Simulation summary

When θ-TaN (P-6m2) is calculated with PBE, the unit cell volume (Z = 1) is 21.86 Å³ and the volume per atom is 10.93 Å³. When KTaO<sub>2</sub> (No. 194) is calculated with HSEsol, the cell volume V is 97.36 Å³ and the number of formula units Z is 2. When Mg2Zn3CdS2Se4 (P1) is calculated with HSE06, the conventional cell volume (Z = 1) is 287.4 Å³. When iron trigallide (No. 136) is calculated with rev-vdW-DF2, the cell volume is 254.4 Å³ and the number of formula units Z is 4. When Hf<sub>2</sub>HS (No. 129) is calculated with r2SCAN+rVV10, the volume of the unit cell is 120.2 Å³, the number of atoms in the cell is 8 and the volume per atom is 15.03 Å³. We ran PET-OMAD-S (machine-learned potential) on WMoAl<sub>2</sub> (No. 99) and found that its unit cell volume is 60.33 Å³ and its number of formula units Z is 1. We ran r2SCAN+rVV10 on SrCaCu (Cmcm) and found that its unit cell volume (12 atoms) is 399.0 Å³ and its volume per atom is 33.25 Å³. When CsMnInF<sub>6</sub> (No. 216) is calculated with r2SCAN+U, the unit cell volume is 614.2 Å³ and the number of atoms in the cell is 36.